| compound | symmetry | system | method | remark | result | experiment |
|---|---|---|---|---|---|---|
| BiVSbO6 | C2/c | - | r2SCAN+U | - | Js 0.10 T | - |
| Fe6AlSn | P4/mmm | - | DFT (r2SCAN) | - | absorptive part of the interband relative permittivity at 0.5 eV 50; absorptive part of the interband relative permittivity at 0.75 eV 30; absorptive part of the interband relative permittivity at 1 eV 18; absorptive part of the interband relative permittivity at 1.25 eV 19; absorptive part of the interband relative permittivity at 1.5 eV 17; absorptive part of the interband relative permittivity at 2 eV 15 | - |
| ordered Ge0.5Si0.5O2 | Cmmm | biaxial ε∥ = +1.6%, (010) plane | MN12-SX | - | calculated band gap 4.81 eV | - |
| La10Sb3Te3 | P-62m | - | r2SCAN+rVV10 | - | DOS at EF 0.70 per eV per atom | - |
| Sc5Mg2Co2 | Cmce | - | DFT (r2SCAN) | - | ⟨q_Bader⟩(Sc) 1.18 e; ⟨q_Bader⟩(Mg) -0.75 e; ⟨q_Bader⟩(Co) -2.20 e | - |
| Ba3MgGeN4 | Pnna | (001) surface, 3 Ba termination above 2 N | DFT (r2SCAN) | - | depth of empty surface states below the conduction band minimum 0.76 eV; isotropic surface stress f (tensile positive) 1.2 N/m | - |
| Y6OsO12 | R-3 | - | DFT (r2SCAN) | - | minimum Os–O interatomic distance 1.94 Å; minimum Y–O interatomic distance 2.19 Å | - |
| tetragonal Ba2YCu3O6 | P4/mmm | - | r2SCAN shifted to the HSE06 gap | - | refractive index perpendicular to the c axis at 589 nm 2.44; c-axis refractive index at 589 nm 2.01 | - |
| SnPbGe4 | Imm2 | - | DFT-PBEsol | - | atomic volume 27.4 Å³ per atom | - |
| SrCu2Te2 | I4/mmm | - | DFT-PBEsol | without LO-TO splitting | top zone-centre optical mode 145 cm^-1 | - |
| Nb3Cl7 | Cmce | - | DFT (r2SCAN) | - | shear elastic modulus 16.9 GPa; elastic modulus 39.8 GPa; Poisson's ratio ν 0.18; density ρ 3.68 g/cm^3; hydrostatic bulk modulus 18.2 GPa; universal elastic anisotropy (AU) 0.95 | density = 3.78 g/cm³ |
| CdAlBiTe | R3m | - | r2SCAN+rVV10 | - | atomic volume 33.1 Å³ per atom | - |
| CsBa2Ta3O10 | P4/mmm | Cs on Ba's site | r2SCAN with HSE06 band edges | further charges may be stable | ZPL (e⁻ capture at q = 0) 2.67 eV; Franck–Condon relaxation energy on electron trapping by the 0 charge state 1.18 eV; average phonon energy for electron capture in charge state 0 50 meV; lower-bound estimate of the Huang–Rhys parameter S for electron trapping in charge state 0 23.6; classical barrier for nonradiative electron capture in the 0 charge state 0.47 eV; PL band maximum ħω_max for radiative capture of a CBM electron in charge state 0 1.50 eV | - |
| RbCr3S5 | C2/m | - | DFT (r2SCAN) | - | square root of the a-axis mean-square displacement of S at 298 K 0.085 Å; √⟨u_b²⟩ of S at 298 K 0.076 Å; u_rms of S along c at 298 K 0.081 Å | - |
| Ca2Pt3O8 | R-3m | at T = 300 K | DFT (r2SCAN) | - | κ-weighted median phonon group velocity for transport along the least conductive direction 2.0 km s⁻¹; median phonon scattering time for heat-carrying modes in the direction of poorest heat conduction 69 ps | - |
| CaMgSi | Pnma | - | HSE06+SOC | - | intrinsic c-axis conductivity normalised by the relaxation time τ at 600 K 0.35 ×10¹⁸ per Ω m s; intrinsic c-axis conductivity normalised by the relaxation time τ at 900 K 1.7 ×10¹⁸ per Ω m s | - |
| ThNF | R-3m | Th self-interstitial (Th_i) | hybrid DFT (HSE06) | further charges may be stable | charge-state transition level (+4/+3) referenced to the VBM 1.41 eV; charge-state transition level (+4/+3) under the CBM 1.88 eV; charge-state transition level (+3/+2) referenced to the VBM 1.46 eV; charge-state transition level (+3/+2) under the CBM 1.82 eV; charge-state transition level (+2/+1) referenced to the VBM 2.22 eV; charge-state transition level (+2/+1) under the CBM 1.07 eV | - |
| Pt9Ag17Cd | R3m | NM calculation | DFT (r2SCAN) | - | calculated band gap 0.00 eV | - |
| Ba3Mg7Zn2 | R-3m | - | DFT (r2SCAN) | - | position of the reflectivity dip 420 nm; reflectance at the dip 60 % | - |
| Ni2P on 6H-SiC(0001) | - | - | DFT (r2SCAN) | - | interface energy E_int 1.40 J m-2 | - |
| Ni7As | Fm-3m | - | DFT (r2SCAN) | - | absorptive part of the interband relative permittivity at 3 eV 11; absorptive part of the interband relative permittivity at 5 eV 7.7 | - |
| MnPu2N2Te2 | C2/m | - | DFT (r2SCAN) | - | total magnetic moment per atom 1.86 Bohr magnetons per atom | - |
| AgAsO2 | P21/m | - | DFT-PBEsol | - | average electron effective mass 0.53 m_e | - |
| BaIn4GeSi2 | P4/mmm | - | DFT (r2SCAN) | - | ΔEf -0.07 eV atom⁻¹ | - |
| Pbca PdSe2(001) on F-43m BN(100) | - | - | r2SCAN+rVV10 | - | W_sep 0.492 J m-2; minimum interfacial distance 2.17 Å; interfacial dipole energy -0.564 eV | - |
| Ta2W2S7Te | P3m1 | - | DFT (LDA) | doubtful: it includes the strain energy of another functional's geometry | ΔEf -0.97 eV atom⁻¹ | - |
| Ir4Si5 | P-4c2 | - | DFT (r2SCAN) | - | atomic volume 14.9 Å³ per atom | - |
| Sr2Sc2Bi2P | I4/mmm | - | r2SCAN+rVV10 | - | plasma frequency 2.16 eV; root-mean-square Fermi velocity 2.68 ×10⁵ m/s; λ × ρ0 32.1 ×10⁻¹⁶ Ω m²; plasma frequency along the direction where it is lowest 0.96 eV; largest principal value of ωp 2.56 eV; resistivity × MFP along the best axis 23.4 ×10⁻¹⁶ Ω m² | - |
| Y6TeO12 | R-3 | Mg on Y's site | r2SCAN with HSE06 band edges | - | ZPL (e⁻ capture at q = 0) 3.34 eV; Franck–Condon relaxation energy on electron trapping by the 0 charge state 1.39 eV; average phonon energy for electron capture in charge state 0 55 meV; lower-bound estimate of the Huang–Rhys parameter S for electron trapping in charge state 0 25.2; classical barrier for nonradiative electron capture in the 0 charge state 0.69 eV; PL band maximum ħω_max for radiative capture of a CBM electron in charge state 0 1.96 eV | - |
| Mg5ZrPd4 | P4/mmm | - | DFT (r2SCAN) | - | elastic stiffness C11 106 GPa; elastic stiffness C12 83.8 GPa; elastic stiffness C13 83.2 GPa; elastic stiffness C33 107 GPa; elastic stiffness C44 62.9 GPa; elastic stiffness C66 45.9 GPa | - |
| RhPtZn6 | Fmmm | - | DFT (r2SCAN) | - | atomic volume 13.9 Å³ per atom | - |
| BaAg2(112) (Imma) contact on TiO2(100) (P42/mnm) | - | - | r2SCAN+rVV10 with HSE06 band edges | this method failed a lab check: a barrier's change between two metals on one substrate | ΦBn 0.46 eV; ΦBp 2.91 eV | - |